First-principles data

NaPH2 (C2/c, monoclinic) was studied in r2SCAN, where its energy above the hull (EAH) equals 0.0 meV/atom, its cohesive energy per atom equals 2.55 eV atom⁻¹ and its density ρ equals 1.55 g/cm³.

Sr5Cr3F19 (P1, triclinic) was studied in r2SCAN+U, where its energy above the hull (EAH) equals 4 meV/atom and its density ρ equals 4.29 g/cm³.